DFT results

r2SCAN gives VCrMo2C2N2 (P-3m1) a formation energy from the elements of -0.4 eV atom⁻¹. r2SCAN gives rhombohedral Zn2CuFe (R-3m) a L* of 82, a CIE a* of 1, a CIELAB b* of 3 and a CIELAB chroma C* of 4. r2SCAN with HSE06 band edges gives Ni on Ca's site in CaAg2O4 (I41/a) a (2+/+) double donor level above the valence band of 0.59 eV, a (2+/+) double donor level below the conduction band of 1.89 eV, a (+/0) donor level above the valence band of 1.10 eV and a (+/0) donor level below the conduction band of 1.38 eV. r2SCAN gives trigonal Fe8Nb3Sc (P3m1) a net magnetization of 1.4 μ_B/atom. r2SCAN predicts that AuSc4TeSe2 (P2/m) has a wavelength at the reflectance minimum of 410 nm and a dip reflectance of 22 %. r2SCAN with spin–orbit coupling predicts that orthorhombic Mn2VB4 (Immm) has a MAE density of 0.69 MJ/m³, a magnetocrystalline anisotropy energy of 0.12 meV per magnetic atom, a dimensionless magnetic hardness (κ) of 1.00, a theoretical (BH)_max of 171 kJ/m³ and a spin magnetization of 0.93 T. r2SCAN+rVV10 gives monoclinic SnSrS2 (P2_1/c) (temperature: 300 K) a median phonon MFP for thermal transport of 17 nm, a median phonon group velocity (heat-carrying modes) of 1.7 km/s and a median phonon scattering time for heat-carrying modes of 10 ps. PET-OMat-S (machine-learned potential) gives rhombohedral FeGaZn3O6 (R3m) a softest optical mode frequency at q = 0 (negative if unstable) of 58.47 cm-1. r2SCAN gives orthorhombic Zn4Ba3 (Cmcm) a formation energy from the elements of -0.2 eV atom⁻¹. r2SCAN predicts that tetragonal GaHfRu2 (P4/mmm) has a worst-axis resistivity scaling figure of merit ρ0 × λ of 12.8 ×10⁻¹⁶ Ω m². r2SCAN predicts that BaSr2Ag9 (R-3m) has a Ba 5d PDOS at EF (states/eV/Ba atom) of 0.86, a Sr 4d PDOS at EF (states/eV/Sr atom) of 0.75 and an Ag 4d PDOS at EF (states/eV/Ag atom) of 0.062. r2SCAN+rVV10 shifted to the HSE06 gap gives tetragonal NH4AlF4 (P4_2/mbc) a refractive index n (λ → ∞) of 1.42, a high-frequency dielectric constant of 2.01, an index of refraction n for 589 nm light of 1.42, a birefringence Δn at long wavelengths of 0.011, an optical anisotropy Δn (589 nm) of 0.012 and a Vd of 130. In experiments on NH4AlF4 (phase not stated), the refractive index is 1.4 (at 589 nm). HSE06 with spin–orbit coupling gives holes in Sr5Ge3 (I4/mcm) a Seebeck coefficient at 900 K and a carrier concentration of 1e+18 cm⁻³ of -17 uV/K, a Seebeck coefficient at 900 K and a carrier concentration of 1e+19 cm⁻³ of -15 uV/K, a Seebeck coefficient at 900 K and a carrier concentration of 1e+20 cm⁻³ of -1 uV/K and a Seebeck coefficient at 900 K and a carrier concentration of 1e+21 cm⁻³ of 56 uV/K. r2SCAN+rVV10 predicts that orthorhombic SiNF (Pmn2_1) has an energy above the hull (EAH) of 13 meV/atom, an atomisation energy per atom of 5.71 eV atom⁻¹ and a crystal density of 3.01 g/cm³. r2SCAN predicts that orthorhombic MoW (Cmme) has a rigidity modulus of 144 GPa, a tensile modulus of 372 GPa, a Poisson's ratio ν of 0.29, a crystal density of 14.7 g/cm³, a bulk modulus (K) of 296 GPa and an A^U of 0.10. r2SCAN predicts that tetragonal MgAgKF4 (I4mm) has an energy above the hull (EAH) of 58 meV/atom, an atomisation energy per atom of 4.11 eV atom⁻¹ and a crystal density of 4.24 g/cm³. r2SCAN with HSE06 band edges gives the Ba vacancy in tetragonal ZnBa2F6 (I4/mmm) (remark: further charges may be stable) a (-/2-) double acceptor level above the valence band of 1.93 eV and a (-/2-) double acceptor level below the conduction band of 5.41 eV. r2SCAN predicts that triclinic BiIr4Sb3P4 (P1) has an average volume per atom of 19 A^3/atom. HSE06 gives a substitutional As impurity at the Ga site in amorphous InGaZnO4 (averaged over sites) (remark: this method missed its lab check; a learned potential made the glass; only 3 of 6 sites gave a value) an Et − EV, vertical transition -1 → 0 of 1.83 eV and a vertical defect level below Ec, charge state -1 to 0 of 0.94 eV. r2SCAN and HSE06 gives triclinic SnCuF6 (P-1) a frequency of the most intense IR-active phonon of 541 cm-1, an integrated IR intensity (strongest peak) of 484 km/mol, a total integrated IR intensity of 1850 km/mol and a highest polar longitudinal optical phonon frequency of 656 cm-1. r2SCAN+rVV10 gives a neutral Ir antisite on the Ni site (next to 4 Co, 4 Ir and 4 Ni) in tetragonal Ni3Co3IrMo (P-4m2) (calculated in a cell of 32 atoms) a density of states N(E) averaged over approximately EF ± 0.4 eV of 0.956 states/eV per atom, a spin polarization near the Fermi level of -8.67 %, a net μ_spin per cell of 26.06 Bohr magnetons and a maximum spin magnetic moment on a single atom of 1.792 Bohr magnetons. r2SCAN predicts that rhombohedral Ir3TiBa4O12 (R-3m) has a ⟨q_Bader⟩(Ba) of 1.62 e, a ⟨q_Bader⟩(Ti) of 2.30 e, a ⟨q_Bader⟩(Ir) of 1.65 e and a ⟨q_Bader⟩(O) of -1.14 e. r2SCAN+rVV10 gives monoclinic GeSiSe3 (C2/m) (temperature: 600 K) a median phonon MFP for thermal transport of 9.3 nm, a median phonon group velocity (heat-carrying modes) of 2.1 km/s and a median phonon scattering time for heat-carrying modes of 4.2 ps. r2SCANh gives monoclinic CdPb4Te5 (C2/m) (pressurized to 6 GPa) a computed smallest valence-to-conduction band gap at the same k-point of 1.428 eV. r2SCAN with HSE06 band edges predicts that a substitutional B atom in diamond-cubic Ge (growth conditions giving the lowest defect formation energy) has an E_f(q = 0, EF = E_VBM) of 1.06 eV and an E_f(q = -1, EF = E_VBM) of 1.07 eV. r2SCAN predicts that Sc2ZrZnC (P4/mmm) has a reflectance (λ = 450 nm) of 53 %, a reflectance (λ = 550 nm) of 48 %, a reflectance (λ = 633 nm) of 40 % and a reflectance (λ = 650 nm) of 41 %. Boltzmann equation in the hybrid HSE06 predicts that monoclinic Sc3AsTe3 (P2_1/m) (remark: without scattering by electrons) has a lattice thermal conductivity anisotropy ratio κ_max/κ_min at room temperature (BTE, HSE06) of 2.04, a lattice thermal conductivity along the least conductive direction at room temperature (BTE, HSE06) of 2.63 W m⁻¹ K⁻¹ and a κl,avg (HSE06, T = 300 K) of 3.66 W m⁻¹ K⁻¹. r2SCAN predicts that orthorhombic Zn3PdSr (Cmcm) has a C_abs/V of a small sphere in water (400–700 nm) of 25 μm²/μm³ and a C_abs/V of a small sphere in water (700–1350 nm) of 3.4 μm²/μm³. r2SCAN+D4 gives monoclinic BiCaF6 (C2/m) a density of states N(E) averaged over approximately EF ± 0.2 eV of 0.569 states/eV per atom. r2SCAN+rVV10 predicts that monoclinic C14H14CdN2O5S2 (C2/c) has a rigidity modulus of 7.2 GPa, a tensile modulus of 19.3 GPa, a Poisson's ratio ν of 0.33, a crystal density of 1.96 g/cm³, a bulk modulus (K) of 17.7 GPa and an A^U of 3.7. HSE06 predicts that a configurationally random alloy of Sr4Hf0.714Ti2.286O10 (I4/mmm) has a computed band gap including spin-orbit coupling of 3.57 eV, a computed minimum direct energy gap of 3.90 eV and a computed bowing parameter b of the energy gap of 1.31 eV. r2SCAN with HSE06 band edges predicts that a substitutional S impurity at the N site in monoclinic Tb3ONSe2 (C2/m) (remark: further charges may be stable; 4f levels left out) has a (+/0) donor level above the valence band of 2.88 eV and a (+/0) donor level below the conduction band of 0.06 eV.